Computed values

- ScNbO4 (space group C2/c): MACE-MPA-0 (machine-learned potential) conventional cell volume (Z = 4) 275.1 Å³
- HgZn6Te7 (space group R3m, #160): Stillinger-Weber (force field) cell volume V (hexagonal axes) 1222 Å³, number of atoms in the cell 42
- LiCaCl3 (space group R3c, #161): HSE06 cell volume V (hexagonal axes, Z = 6) 710.9 Å³
- Y2TeS2 (space group Pnma, #62): HSE06 cell volume 482.2 Å³, number of formula units Z 4
- Hf2NiAl (space group Pmm2): SCAN+rVV10 conventional cell volume 67.77 Å³, number of formula units Z 1
- LiNb2O4 (space group Pmma, #51): r²SCAN unit cell volume 156.9 Å³, number of atoms in the cell 14, volume per atom 11.21 Å³
- Mg28Cd2ZnGeO32 (space group I4/mmm): r2SCANh unit-cell volume 1238 Å³, number of atoms in the cell 128
- Ta5TiIn2 (space group I4/mmm, #139): r2SCAN+rVV10+SOC cell volume V (16 atoms) 293.0 Å³
- Ag2In2TeSe3 (space group C2, #5): r²SCAN cell volume 471.9 Å³, number of formula units Z 2
- CuAgGa2Se4 (space group C2, #5): r²SCAN conventional cell volume 373.2 Å³, number of atoms in the cell 16
- MgCdS2 (space group P3m1, #156): GGA-PBE unit cell volume 98.23 Å³, number of atoms in the cell 4, volume per atom 24.56 Å³
- MgSc2Hf (space group R-3m, #166): GGA-PBEsol cell volume V (hexagonal axes) 272.9 Å³, number of atoms in the cell 12, volume per atom 22.74 Å³
- PdAlPb (space group F-43m): r²SCAN unit cell volume (Z = 4) 254.2 Å³, volume per atom 21.18 Å³
- C6Te2F12 (space group P21/c, #14): r2SCAN+rVV10 cell volume (40 atoms) 547.2 Å³
- Na2Ni2GeSi (space group P4mm, #99): GGA-PBEsol unit cell volume 106.8 Å³, number of atoms in the cell 6
- In3AlN4 (space group C2/m, #12): GGA-PBEsol unit-cell volume 370.7 Å³, number of formula units Z 4, volume per atom 11.59 Å³
- Li2MgPd (space group Fm-3m, #225): GGA-PBE unit-cell volume 248.2 Å³, number of atoms in the cell 16
- In5AlP5Bi (space group P3m1): GGA-PBEsol unit cell volume (12 atoms) 315.6 Å³
- Sn2O(CO3) (space group P212121, #19): r²SCAN volume of the conventional unit cell (Z = 4) 459.2 Å³
- Sc2InBi3 (space group P-6m2): PET-OMat-S (machine-learned potential) unit cell volume (Z = 1) 180.6 Å³, volume per atom 30.10 Å³
- GaAlNP (space group P3m1, #156): GGA-PBE unit-cell volume 64.28 Å³, number of formula units Z 1, volume per atom 16.07 Å³
- CdHgS2 (space group R3m, #160): Stillinger-Weber (force field) cell volume (hexagonal axes, 12 atoms) 299.8 Å³, volume per atom 24.98 Å³
- HfPtSn (space group F-43m): PET-MAD (a learned potential that was trained on r2SCAN), at its own relaxed structure and not DFT's cell volume V 254.6 Å³, number of formula units Z 4
- Cu7Pb (space group Fm-3m, #225): PET-OMAD-S (machine-learned potential) cell volume V 417.7 Å³, number of formula units Z 4